{"compound": "monoclinic Al₂AsSb", "space_group": "Cm", "method": "PBE+D4", "unit cell volume [Å³]": 207.7, "number of atoms in the cell": 8}
{"compound": "BaZn", "space_group": "Pm-3m", "method": "r2SCAN meta-GGA", "conventional cell volume [Å³]": 67.93, "number of atoms in the cell": 2, "volume per atom [Å³]": 33.96}
{"compound": "bcc Co", "method": "DFT (PBE)", "unit-cell volume [Å³]": 22.14, "number of atoms in the cell": 2}
{"compound": "tetragonal NpAsTe", "space_group": "P4/nmm", "method": "r2SCAN meta-GGA", "volume of the conventional unit cell [Å³]": 154.1, "number of formula units Z": 2, "volume per atom [Å³]": 25.69}
{"compound": "tetragonal MgBaO₂", "space_group": "P4/nmm", "method": "HSE06 hybrid DFT", "volume of the conventional unit cell (8 atoms) [Å³]": 120.2, "volume per atom [Å³]": 15.03}
{"compound": "trigonal Al₂Cu₂Rh", "space_group": "P3m1", "method": "HSE06 hybrid DFT", "unit cell volume (Z = 1) [Å³]": 72.71, "volume per atom [Å³]": 14.54}
{"compound": "PbHfF6", "space_group": "Fm-3m", "method": "HSE06 hybrid DFT", "cell volume [Å³]": 717.8, "number of atoms in the cell": 32}
{"compound": "monoclinic Al₆N₂P₃As", "space_group": "Cm", "method": "DFT (PBEsol)", "unit cell volume [Å³]": 401.6, "number of formula units Z": 2}
{"compound": "tetragonal TaAlBa₂O₆", "space_group": "P4/mmm", "method": "SevenNet-0+D3(BJ) (machine-learned potential)", "volume of the conventional unit cell [Å³]": 129.6, "number of atoms in the cell": 10}
{"compound": "wurtzite ZnTe", "space_group": "P6₃mc", "method": "DFT (PBEsol)", "unit cell volume (4 atoms) [Å³]": 111.8}
{"compound": "trigonal Ta₂Pb₃NaO₉", "space_group": "P3̄m1", "method": "r2SCAN meta-GGA", "unit cell volume [Å³]": 208.0, "number of formula units Z": 1}
{"compound": "LiNbO3-type ZnGeO₃", "method": "r2SCAN meta-GGA", "unit-cell volume (hexagonal axes) [Å³]": 285.9, "number of formula units Z": 6}
{"compound": "CaPt3B", "space_group": "P4mm", "method": "AM05", "volume of the conventional unit cell [Å³]": 76.77, "number of formula units Z": 1, "volume per atom [Å³]": 15.35}
{"compound": "hexagonal PtMnP", "space_group": "P6̄2m", "method": "DFT (PBE)", "unit-cell volume [Å³]": 128.9, "number of formula units Z": 3}
{"compound": "rhombohedral Mn₂O₃", "space_group": "R3̄", "method": "r2SCAN+rVV10", "unit cell volume (hexagonal axes, 30 atoms) [Å³]": 298.2}
{"compound": "Ti4Al5", "space_group": "I4/mmm", "method": "SevenNet-0 (machine-learned potential)", "cell volume V [Å³]": 285.6, "number of atoms in the cell": 18}
{"compound": "tetragonal VYbO₄", "space_group": "I4₁/amd", "method": "LAK", "cell volume (Z = 4) [Å³]": 314.4, "volume per atom [Å³]": 13.10}
{"compound": "Mn2CuBi2", "space_group": "P-6m2", "method": "r2SCAN meta-GGA", "unit-cell volume (5 atoms) [Å³]": 106.8}
{"compound": "hexagonal SnRbSb", "space_group": "P6₃mc", "method": "r2SCAN+rVV10", "unit cell volume (Z = 2) [Å³]": 229.0, "volume per atom [Å³]": 38.17}
{"compound": "cubic perovskite CaCsCl₃", "method": "r2SCAN meta-GGA", "unit cell volume [Å³]": 158.8, "number of formula units Z": 1}
{"compound": "cubic Cd₄Te₃O", "space_group": "P4̄3m", "method": "PET-OMat-S (machine-learned potential)", "unit cell volume (Z = 1) [Å³]": 243.6}
{"compound": "orthorhombic Ta₂MgS₄", "space_group": "Imm2", "method": "HSE06 hybrid DFT", "cell volume V [Å³]": 253.0, "number of atoms in the cell": 14}
{"compound": "Ba2TeS", "space_group": "P4/mmm", "method": "PET-OMAD-S+D3(BJ) (machine-learned potential)", "volume of the conventional unit cell [Å³]": 143.1, "number of atoms in the cell": 4}
{"compound": "Ga3BN3As", "space_group": "P3m1", "method": "BLYP", "unit cell volume (8 atoms) [Å³]": 103.4}